First-principles data

Q: What does revPBE give for HfWAlC (P-6m2)?
A: The cell volume is 119.6 Å³ and the number of formula units Z is 2.

Q: What does DFT-PBEsol give for Sr4Ni3As (Pmm2)?
A: The unit cell volume (Z = 1) is 202.7 Å³.

Task: estimate the DFT-r2SCAN result for Na3PdAs3 (C2/m).
Answer: volume of the conventional unit cell 591.4 Å³ and number of formula units Z 4

Task: estimate the DFT-r2SCAN result for AcPt2In4 (Pnma).
Answer: unit cell volume (Z = 4) 641.5 Å³

Task: estimate the r2SCAN+rVV10 result for MgTe (I-43m).
Answer: volume of the unit cell (16 atoms) 670.4 Å³ and volume per atom 41.90 Å³

Task: estimate the PET-OMat-S (machine-learned potential) result for GaAs (P63/mmc).
Answer: cell volume 78.73 Å³, number of formula units Z 2 and volume per atom 19.68 Å³

Q: What does DFT-r2SCAN give for LaLuP2 (P4/mmm)?
A: The unit cell volume is 98.87 Å³ and the number of atoms in the cell is 4.

Q: What does DFT-PBEsol give for Fe4Co3Pd (P4/mmm)?
A: The unit-cell volume is 93.25 Å³ and the number of formula units Z is 1.

Q: What does DFT-r2SCAN give for Ca4Zn2Cd2AsP3 (Pm)?
A: The unit cell volume is 277.9 Å³ and the number of atoms in the cell is 12.

Q: What does DFT-r2SCAN give for Mn3Fe2 (R-3m)?
A: The cell volume (hexagonal axes, 15 atoms) is 202.7 Å³.

Task: estimate the SCAN result for IrGaGe (F-43m).
Answer: unit cell volume 199.3 Å³ and number of atoms in the cell 12

Task: estimate the DFT-r2SCAN result for GeSi3 (Pmmn).
Answer: unit cell volume 165.5 Å³, number of formula units Z 2 and volume per atom 20.69 Å³

Task: estimate the GFN1-xTB (tight binding) result for Nb2S3Se (P3m1) (remark: doubtful: it relaxed to a cell whose proportions differ from the given one's by over 8%).
Answer: cell volume V (6 atoms) 98.96 Å³

Task: estimate the DFT-r2SCAN result for CoGaAl (Pmmm).
Answer: volume of the conventional unit cell (Z = 1) 43.80 Å³

Task: estimate the DFT-r2SCAN result for Pb6TeO6F6 (R-3).
Answer: unit cell volume (hexagonal axes) 969.6 Å³ and number of atoms in the cell 57

Q: What does r2SCAN+rVV10 give for Tl3ZrBr7 (Cm)?
A: The unit cell volume (Z = 2) is 781.9 Å³.

Task: estimate the DFT-PBEsol result for Rb2LiDyBr6 (P4/mmm).
Answer: unit cell volume 322.6 Å³ and number of formula units Z 1

Q: What does DFT-r2SCAN give for Ir2PtPdSi4 (Pm)?
A: The volume of the conventional unit cell is 116.9 Å³ and the number of formula units Z is 1.

Q: What does r2SCAN+rVV10 give for Hg3SbI3 (Pm)?
A: The unit cell volume (7 atoms) is 262.1 Å³.

Q: What does DFT-PBEsol give for Cd8S5Se3 (P3m1)?
A: The cell volume V is 417.7 Å³ and the number of formula units Z is 1.

Task: estimate the DFT-PBEsol result for AlB2 (P6/mmm).
Answer: cell volume V (Z = 1) 25.40 Å³

Task: estimate the r2SCAN+rVV10 result for AuPbAsO4 (P-1).
Answer: unit-cell volume 218.8 Å³ and number of atoms in the cell 14

Q: What does DFT-r2SCAN give for NaC2Se2 (C2/m)?
A: The cell volume (Z = 4) is 501.3 Å³.

Q: What does HSE06+D3 give for trirutile ZnTa2O6?
A: The cell volume is 203.0 Å³, the number of formula units Z is 2 and the volume per atom is 11.28 Å³.